GaN (101̄0) with a La₂Sn₅ overlayer / r2SCAN / interface energy: 1.06 J/m²